Simulation summary

[DFT-PBEsol] Mn3Co4As (I4/mmm): Drude plasma energy ħω_p in the majority-spin channel = 2.8 eV, majority-spin DOS at E_F = 0.43 per eV per atom, EPC constant λ (majority spin) = 0.19, λ_tr (majority spin) = 0.20
[DFT-r2SCAN] Th(BH4)3 (Fm-3c): Drude plasma frequency = 1.78 eV, √⟨v_F²⟩ = 2.37 ×10⁵ m/s, bulk resistivity × electron mean free path = 39.4 ×10⁻¹⁶ Ω m², charge-current spin polarization P_j = 86 %
[DFT-r2SCAN] ZrVSi/β-Ga2O3(100) interface: interfacial energy γ = -1.39 J m⁻²
[DFT-HSE06] CaAu2Al(100) surface (Pnma), 3.7 Å slab: theoretical E_gap = 0.00 eV
[DFT-r2SCAN] K2NaYCl6 (R-3), under biaxial strain of +3% in the (0001) plane: volume = 29.7 Å^3/atom
[r2SCAN+rVV10] SnBiP (C2/m): elastic constant C11 = 91.3 GPa, elastic constant C12 = 43.7 GPa, elastic constant C13 = 45.0 GPa, elastic constant C22 = 67.3 GPa, elastic constant C23 = 21.0 GPa, elastic constant C33 = 118 GPa
[r2SCAN+U] RaCrF4 (I4/mcm): main component V_zz of the EFG tensor at F = 5.66 ×10²¹ V/m², (V_xx − V_yy)/V_zz at the F site = 0.36
[DFT-HSE06] ferroelectric orthorhombic ZrO2, Au incorporated on the Zr sublattice: 300 K emission peak width (FWHM) for capture of a VBM hole by the -2 charge state = 0.71 eV
[RPA@r2SCAN] Ba2SH2 (I4/mmm): formation enthalpy = -1.30 eV atom⁻¹
[r2SCAN+rVV10 and r2SCAN] Rb2SeCl6 (Fm-3m): Fröhlich polaron constant α of conduction electrons = 2.60, electron polaron binding energy = 65 meV, electron effective mass including polaronic renormalisation = 0.88 m₀, effective longitudinal optical phonon frequency = 24 meV
[PET-OMAD-S (machine-learned potential)] Cd3Zn3S5Se (P3m1): volume = 22.4 Å^3/atom
[DFT-r2SCAN] MnRhTiSe4 (Cm): saturation magnetic polarisation J_s = 0.34 T, spin polarization of the density of states at the Fermi level = -62 %
[DFT-r2SCAN] TiFe5 (F-43m), at 5 GPa (remark: doubtful): min. optical phonon freq. at Γ (imag. as negative) = 158.3 cm^-1
[r2SCAN+rVV10] C14H26CuO20S2 (P-1): electron occupation of the 2p subshell per oxygen atom = 4.9, VBM-referenced center of mass of the occupied O 2p partial DOS = -4.40 eV, electron occupation of the 3p subshell per sulfur atom = 1.5, VBM-referenced center of mass of the occupied S 3p partial DOS = -7.28 eV
[r2SCANh] PbCd3S4 (Cm): theoretical E_gap = 2.06 eV
[DFT (LDA)] Li2Na2ZrS3Se (P1): theoretical E_gap = 2.29 eV
[r2SCAN+rVV10] V3C2(010) surface (Cmcm), 9.3 Å slab: specific surface energy = 4.31 J m⁻²
[DFT-HSE06] Sc6WO12 (R-3), O 1s photoelectron line: binding energy relative to the valence band maximum = 526.25 eV
[r2SCAN+rVV10] Sr2P2S6·10H2O (P-1): valence-band separation E_v1 − E_v2 = 0.02 eV
[DFT-r2SCAN] YMnSi (P4/nmm): volume = 19.3 Å^3/atom
[DFT-r2SCAN] SrSc3As3 (C2/m) (remark: the magnetic order is undecided): largest atom-resolved magnetic moment = 0.12 μ_B, saturation magnetic polarisation J_s = 0.02 T, absolute DOS spin polarization at E_F = 13 %, min(E_non-FM) − E_FM = 2 meV per magnetic atom
[DFT-PBEsol] Mn2Bi (P4/nmm) (remark: not the ground state): mean density of states in a window of roughly ±0.2 eV centred on E_F = 1.146 states/eV per atom, spin polarization ratio near the Fermi energy = 8.80 %, elastic tensor component C44 = 34.06 GPa, maximum local spin moment = 2.934 μ_B
[r2SCAN with spin–orbit coupling] SrAg2GeSeS3 (P1) (remark: The undoped crystal's own electrons and holes change the coefficient by 10 μV/K or more up to 10¹⁸ per cm³ at 900 K, and the second set's often at heavier doping and lower temperature too. Those values hang on the gap, and on giving electrons and holes the same relaxation time. r2SCAN usually makes a gap too narrow. HSE06 gives these bands a gap of 1.25 eV): intrinsic carrier concentration at 600 K = 1.7e+16 cm^-3, intrinsic carrier concentration at 900 K = 3.7e+17 cm^-3
[DFT-HSE06] Ta2WTi (Fm-3m): mean density of states in a window of roughly ±0.2 eV centred on E_F = 1.152 states/eV per atom, ⟨v_F⟩ = 5.340 10⁵ m/s